Calculated properties

Q: What does PBE give for SnO₂ (tin dioxide) in P4₂/nmc, tetragonal?
A: The unit cell volume is 72.73 Å³, the number of atoms in the cell is 6 and the volume per atom is 12.12 Å³.

Task: estimate the r2SCAN result for NiB₄ in R3̄m, rhombohedral.
Answer: unit-cell volume (hexagonal axes, Z = 3) 109.0 Å³ and volume per atom 7.270 Å³